According to SevenNet-l3i5+D3(BJ) (machine-learned potential), TiP2O6F2 in P-3m1 (+0.75% biaxial strain in the (0001) plane) has a volume of 13.1 Å³ per atom. At the r2SCAN+rVV10 level, a film of hexagonal ZnO (0001)A on cubic Si (111), lattice match 2 shows a work of separation of 2.52 J/m², a shortest distance across of 1.62 Å and an interface dipole of 0.85 eV.